Simulation summary

Ti6In2O [Fm-3m]; PET-OMAD-S (machine-learned potential); lowest zone-centre optic mode frequency (negative when imaginary) 104.9 cm^-1; directionally averaged linear coefficient of thermal expansion (CTE) at 300 K 11.67 ppm/°C; Grüneisen parameter at 300 K 1.846; isobaric heat capacity at 300 K 206.91 J/(mol K); entropy at 298.15 K 250.47 J/(mol K)
RuRhGa2 [P4/mmm]; PBEsol; lowest zone-centre optic mode frequency (negative when imaginary) 94.68 cm^-1; directionally averaged linear coefficient of thermal expansion (CTE) at 300 K 10.19 ppm/°C; Grüneisen parameter at 300 K 2.304; isobaric heat capacity at 300 K 96.96 J/(mol K); entropy at 298.15 K 127.64 J/(mol K)
hexagonal Na3P; PBEsol; lowest zone-centre optic mode frequency (negative when imaginary) 87.31 cm^-1; directionally averaged linear coefficient of thermal expansion (CTE) at 300 K 28.88 ppm/°C; in-plane (⊥ c) coefficient of linear thermal expansion at 300 K 34.00 ppm/°C; linear thermal expansivity along c at 300 K 18.64 ppm/°C; Grüneisen parameter at 300 K 1.343; isobaric heat capacity at 300 K 98.08 J/(mol K)
Rb2Te5 [C2/m, #12]; r²SCAN; lowest zone-centre optic mode frequency (negative when imaginary) 42.82 cm^-1; directionally averaged linear coefficient of thermal expansion (CTE) at 300 K 31.61 ppm/°C; Grüneisen parameter at 300 K 1.403; isobaric heat capacity at 300 K 179.13 J/(mol K); entropy at 298.15 K 372.05 J/(mol K)
MgCaO2 [Pmmn, #59]; r²SCAN; lowest zone-centre optic mode frequency (negative when imaginary) 82.50 cm^-1; directionally averaged linear coefficient of thermal expansion (CTE) at 300 K 12.43 ppm/°C; Grüneisen parameter at 300 K 1.782; isobaric heat capacity at 300 K 81.40 J/(mol K); entropy at 298.15 K 70.92 J/(mol K)
Cu3Al [I4/mmm, #139]; r²SCAN; lowest zone-centre optic mode frequency (negative when imaginary) 153.7 cm^-1; directionally averaged linear coefficient of thermal expansion (CTE) at 300 K 14.10 ppm/°C; Grüneisen parameter at 300 K 1.985; isobaric heat capacity at 300 K 95.56 J/(mol K); entropy at 298.15 K 119.96 J/(mol K) [expt.: Cu3Al (phase not stated): heat capacity 96.4 J/(mol K) (298 K)]
GeTiO4 [Cmmm, #65]; PBEsol; lowest zone-centre optic mode frequency (negative when imaginary) 111.0 cm^-1; directionally averaged linear coefficient of thermal expansion (CTE) at 300 K 6.493 ppm/°C; Grüneisen parameter at 300 K 1.427; isobaric heat capacity at 300 K 109.62 J/(mol K); entropy at 298.15 K 93.36 J/(mol K)
Pt [P63/mmc, #194]; PBEsol; lowest zone-centre optic mode frequency (negative when imaginary) 25.01 cm^-1; directionally averaged linear coefficient of thermal expansion (CTE) at 300 K 8.814 ppm/°C; Grüneisen parameter at 300 K 2.717; isobaric heat capacity at 300 K 25.93 J/(mol K); entropy at 298.15 K 42.06 J/(mol K) [expt.: Pt (Fm-3m): heat capacity 26.1 J/(mol K) (at STP); Pt (fcc, Fm-3m): linear thermal expansion coefficient 9 10⁻⁶/K (293 K), Grüneisen parameter 2.54 (298 K, from expansion, compressibility and heat capacity), standard entropy 41.8 J/(mol K) (298 K)]
SrNbNO2 [P4mm, #99]; PBEsol; lowest zone-centre optic mode frequency (negative when imaginary) 128.5 cm^-1; Grüneisen parameter at 300 K -0.128; isobaric heat capacity at 300 K 99.45 J/(mol K); entropy at 298.15 K 114.90 J/(mol K)
CrB-type CaSi [Cmcm, #63]; PET-OMAD-S (machine-learned potential); lowest zone-centre optic mode frequency (negative when imaginary) 162.9 cm^-1; directionally averaged linear coefficient of thermal expansion (CTE) at 300 K 13.47 ppm/°C; Grüneisen parameter at 300 K 1.317; isobaric heat capacity at 300 K 46.36 J/(mol K); entropy at 298.15 K 55.76 J/(mol K) [expt.: heat capacity 46.42 J/(mol K) (orthorhombic, 298.15 K), standard entropy 45.2 J/(mol K) (orthorhombic, 298 K)]
HfPdSi [Pnma, #62]; PBEsol; lowest zone-centre optic mode frequency (negative when imaginary) 104.9 cm^-1; directionally averaged linear coefficient of thermal expansion (CTE) at 300 K 7.909 ppm/°C; Grüneisen parameter at 300 K 1.847; isobaric heat capacity at 300 K 68.79 J/(mol K); entropy at 298.15 K 89.25 J/(mol K)
PtGaGe [F-43m, #216]; PBEsol; lowest zone-centre optic mode frequency (negative when imaginary) 162.4 cm^-1; directionally averaged linear coefficient of thermal expansion (CTE) at 300 K 10.26 ppm/°C; Grüneisen parameter at 300 K 1.772; isobaric heat capacity at 300 K 73.71 J/(mol K); entropy at 298.15 K 114.69 J/(mol K)